DFT results

Mn3SiS2F6 (C2)
functional: r2SCAN+U
field gradient Vzz (Si): 0.54 ×10²¹ V/m²
field gradient's asymmetry (Si): 0.50
field gradient Vzz (S): 3.11 ×10²¹ V/m²
field gradient's asymmetry (S): 0.66
quadrupole coupling size (S): 5.22 MHz
highest NQR line (S): 2.79 MHz

KCoVS$_3$ (P2$_1$/m)
functional: DFT (r2SCAN)
field gradient Vzz (K): -1.93 ×10²¹ V/m²
field gradient's asymmetry (K): 0.45
quadrupole coupling size (K): 2.82 MHz
highest NQR line (K): 1.46 MHz
field gradient Vzz (Co): -1.99 ×10²¹ V/m²
field gradient's asymmetry (Co): 0.97

Sc$_2$GaSn (P2$_1$/m)
functional: DFT (r2SCAN)
field gradient Vzz (Ga): -5.15 ×10²¹ V/m²
field gradient's asymmetry (Ga): 0.04
quadrupole coupling size (Ga): 21.3 MHz
highest NQR line (Ga): 10.7 MHz
field gradient Vzz (Sn): -8.11 ×10²¹ V/m²
field gradient's asymmetry (Sn): 0.55

Ni$_5$SbAs (P4/mmm)
functional: DFT (r2SCAN)
field gradient Vzz (Sb): -2.27 ×10²¹ V/m²
field gradient's asymmetry (Sb): 0.00
quadrupole coupling size (Sb): 29.7 MHz
highest NQR line (Sb): 8.92 MHz
field gradient Vzz (As): 5.64 ×10²¹ V/m²
field gradient's asymmetry (As): 0.00

LaIrZn$_2$ (R3m)
functional: DFT (r2SCAN)
field gradient Vzz (La): -11.2 ×10²¹ V/m²
field gradient's asymmetry (La): 0.00
quadrupole coupling size (La): 55.8 MHz
highest NQR line (La): 12.0 MHz

Ba2AuIn7 (P-4m2)
functional: DFT (r2SCAN)
field gradient Vzz (Ba): -2.71 ×10²¹ V/m²
field gradient's asymmetry (Ba): 0.69
quadrupole coupling size (Ba): 15.5 MHz
highest NQR line (Ba): 8.33 MHz

Y$_3$Mg$_2$Pd$_4$ (C2/m)
functional: DFT (r2SCAN)
field gradient Vzz (Mg): 2.34 ×10²¹ V/m²
field gradient's asymmetry (Mg): 0.01
quadrupole coupling size (Mg): 11.3 MHz
highest NQR line (Mg): 3.38 MHz

CaCd$_2$Sb$_2$ (P$\bar{3}$m1)
functional: r2SCAN+rVV10
field gradient Vzz (Ca): 0.39 ×10²¹ V/m²
field gradient's asymmetry (Ca): 0.00
quadrupole coupling size (Ca): 0.382 MHz
highest NQR line (Ca): 0.082 MHz
field gradient Vzz (Cd): 0.72 ×10²¹ V/m²
field gradient's asymmetry (Cd): 0.00

BaCoSn$_3$ (I4mm)
functional: DFT (r2SCAN)
field gradient Vzz (Ba): 1.88 ×10²¹ V/m²
field gradient's asymmetry (Ba): 0.10
quadrupole coupling size (Ba): 10.7 MHz
highest NQR line (Ba): 5.38 MHz
field gradient Vzz (Co): -0.94 ×10²¹ V/m²
field gradient's asymmetry (Co): 0.16

KYMnSe3 (Cmcm)
functional: r2SCAN+rVV10
field gradient Vzz (Mn): -3.05 ×10²¹ V/m²
field gradient's asymmetry (Mn): 0.06
quadrupole coupling size (Mn): 24.4 MHz
highest NQR line (Mn): 7.30 MHz

ScCu$_{12}$ (I4/mmm)
functional: DFT (r2SCAN)
field gradient Vzz (Sc): -0.14 ×10²¹ V/m²
field gradient's asymmetry (Sc): 0.00
quadrupole coupling size (Sc): 0.768 MHz
highest NQR line (Sc): 0.165 MHz

BaCaMg (P4/nmm)
functional: DFT (r2SCAN)
field gradient Vzz (Ba): 2.44 ×10²¹ V/m²
field gradient's asymmetry (Ba): 0.00
quadrupole coupling size (Ba): 13.9 MHz
highest NQR line (Ba): 6.95 MHz
field gradient Vzz (Ca): 0.27 ×10²¹ V/m²
field gradient's asymmetry (Ca): 0.00

NbSeSCl$_2$ (P$\bar{1}$)
functional: r2SCAN+rVV10
field gradient Vzz (Nb): 7.51 ×10²¹ V/m²
field gradient's asymmetry (Nb): 0.20
quadrupole coupling size (Nb): 58.1 MHz
highest NQR line (Nb): 9.65 MHz
field gradient Vzz (Se): 43.1 ×10²¹ V/m²
field gradient's asymmetry (Se): 0.26

C$_6$H$_{16}$Cu$_2$N$_2$O$_{12}$ (P$\bar{1}$)
functional: r2SCAN+rVV10
field gradient Vzz (N): 4.69 ×10²¹ V/m²
field gradient's asymmetry (N): 0.19
quadrupole coupling size (N): 2.32 MHz
highest NQR line (N): 1.85 MHz
field gradient Vzz (Cu): -13.1 ×10²¹ V/m²
field gradient's asymmetry (Cu): 0.18

MnFeAl (Pnma)
functional: DFT (r2SCAN)
field gradient Vzz (Mn): 2.55 ×10²¹ V/m²
field gradient's asymmetry (Mn): 0.64
quadrupole coupling size (Mn): 20.3 MHz
highest NQR line (Mn): 5.70 MHz
field gradient Vzz (Fe): 5.21 ×10²¹ V/m²
field gradient's asymmetry (Fe): 0.09

Y$_2$CrGaC (P4/mmm)
functional: DFT (r2SCAN)
field gradient Vzz (Y): -14.9 ×10²¹ V/m²
field gradient's asymmetry (Y): 0.28
field gradient Vzz (Cr): -15.6 ×10²¹ V/m²
field gradient's asymmetry (Cr): 0.00
quadrupole coupling size (Cr): 56.5 MHz
highest NQR line (Cr): 28.2 MHz

RbIO4 (I41/a)
functional: DFT (r2SCAN)
field gradient Vzz (Rb): -0.35 ×10²¹ V/m²
field gradient's asymmetry (Rb): 0.00
quadrupole coupling size (Rb): 1.12 MHz
highest NQR line (Rb): 0.560 MHz
field gradient Vzz (I): 0.49 ×10²¹ V/m²
field gradient's asymmetry (I): 0.00

Sr$_3$In (P4/mmm)
functional: DFT (r2SCAN)
field gradient Vzz (In): -3.95 ×10²¹ V/m²
field gradient's asymmetry (In): 0.00
quadrupole coupling size (In): 73.7 MHz
highest NQR line (In): 12.3 MHz

ThCu$_4$Si$_3$ (P4/mmm)
functional: DFT (r2SCAN)
field gradient Vzz (Th): 6.96 ×10²¹ V/m²
field gradient's asymmetry (Th): 0.00
quadrupole coupling size (Th): 523 MHz
highest NQR line (Th): 157 MHz
field gradient Vzz (Cu): -1.79 ×10²¹ V/m²
field gradient's asymmetry (Cu): 0.40

CsSbS6 (P21/c)
functional: r2SCAN+rVV10
field gradient Vzz (Cs): -3.08 ×10²¹ V/m²
field gradient's asymmetry (Cs): 0.46
quadrupole coupling size (Cs): 0.255 MHz
highest NQR line (Cs): 0.054 MHz
field gradient Vzz (Sb): -27.2 ×10²¹ V/m²
field gradient's asymmetry (Sb): 0.09

Cr$_3$Se$_8$ (R$\bar{3}$)
functional: DFT (r2SCAN)
field gradient Vzz (Cr): -0.79 ×10²¹ V/m²
field gradient's asymmetry (Cr): 0.88
quadrupole coupling size (Cr): 2.88 MHz
highest NQR line (Cr): 1.61 MHz

La$_2$IrAu$_3$Ga$_4$ (P$\bar{4}$m2)
functional: DFT (r2SCAN)
field gradient Vzz (La): 3.58 ×10²¹ V/m²
field gradient's asymmetry (La): 0.74
quadrupole coupling size (La): 17.8 MHz
highest NQR line (La): 3.60 MHz

ScCd2Sn (P4/mmm)
functional: DFT (r2SCAN)
field gradient Vzz (Sc): 0.61 ×10²¹ V/m²
field gradient's asymmetry (Sc): 0.00
quadrupole coupling size (Sc): 3.26 MHz
highest NQR line (Sc): 0.699 MHz
field gradient Vzz (Cd): 5.38 ×10²¹ V/m²
field gradient's asymmetry (Cd): 0.70

LaGa$_2$AlS$_6$ (C2/c)
functional: DFT (r2SCAN)
field gradient Vzz (La): -15.1 ×10²¹ V/m²
field gradient's asymmetry (La): 0.55
quadrupole coupling size (La): 75.2 MHz
highest NQR line (La): 15.6 MHz
field gradient Vzz (Ga): -5.03 ×10²¹ V/m²
field gradient's asymmetry (Ga): 0.51